Simulation summary

Formula; Space group; Functional; Result
AcCuNb2O7; P2/m; r2SCAN; "cell volume 162.2 Å³; number of formula units Z 1"
Sc₃GeTe₂; Immm, orthorhombic; N12; "cell volume 271.6 Å³; number of atoms in the cell 12"
ThCaI₄Br₂; C2, monoclinic; PET-MAD-S 1.6+D3(BJ) (machine-learned potential); cell volume V (16 atoms) 670.8 Å³
Zr7Co4ZnAs8; P3m1; r2SCAN; cell volume (20 atoms) 370.4 Å³
MoW₃O₁₂; Pmm2, orthorhombic; PBE; "unit cell volume 230.0 Å³; number of formula units Z 1"
Pb₂EuP₂; R-3m, rhombohedral; r2SCAN+rVV10; "unit cell volume (hexagonal axes, 15 atoms) 412.0 Å³; volume per atom 27.47 Å³"
AgYCa₂; P4mm, tetragonal; r2SCAN; "unit cell volume 129.9 Å³; number of formula units Z 1"
In₄NAs₂P; P3m1, trigonal; SCAN+rVV10; unit-cell volume (8 atoms) 192.1 Å³
PbSn₂Si; Pmm2, orthorhombic; PET-OMAD-S (machine-learned potential); "cell volume V 128.5 Å³; number of atoms in the cell 4"
KLiMoO4; I-4; PBEsol; cell volume V (14 atoms) 262.3 Å³
smithsonite (ZnCO₃); -; r2SCAN; cell volume V (hexagonal axes, 30 atoms) 280.2 Å³
Te2SO3; P21; r2SCAN+rVV10; "unit cell volume 1375 Å³; number of atoms in the cell 72"
Pt₆NbTi; P4/mmm, tetragonal; r2SCAN; "unit-cell volume (8 atoms) 123.1 Å³; volume per atom 15.39 Å³"
Co₆NbTa; P-6m2, hexagonal; PBEsol; "unit cell volume 92.76 Å³; number of formula units Z 1"
CoZrHfSi₂; I-4m2, tetragonal; r2SCAN; "unit cell volume (10 atoms) 166.6 Å³; volume per atom 16.66 Å³"
C40 CrSi₂; -; CHGNet 0.3.0 (machine-learned potential); "cell volume 107.1 Å³; number of formula units Z 3"
vacancy-ordered double perovskite TiRb₂Cl₆; -; r2SCAN+rVV10; "volume of the unit cell (Z = 4) 954.7 Å³; volume per atom 26.52 Å³"
Mn4CdO8; C2/m; MACE-MPA-0 (machine-learned potential); volume of the unit cell (Z = 2) 344.1 Å³
Cd₂SSe; R3m, rhombohedral; MACE-MPA-0 (machine-learned potential); "unit cell volume (hexagonal axes) 338.5 Å³; number of atoms in the cell 12"
Ti₄SiO; P2/m, monoclinic; r2SCAN; unit cell volume (6 atoms) 84.79 Å³
tolovkite (IrSbS); -; r2SCAN; unit cell volume (Z = 4) 224.2 Å³
SnZnMg₁₄; P-6m2, hexagonal; r2SCAN; "unit cell volume 350.2 Å³; number of formula units Z 1"
Nb₅Ge₃; I4/mcm, tetragonal; vdW-DF3-opt2; "volume of the unit cell (32 atoms) 529.9 Å³; volume per atom 16.56 Å³"
TiHfSe₄; P2/m, monoclinic; r2SCAN+D3(BJ); "cell volume V 141.3 Å³; number of atoms in the cell 6"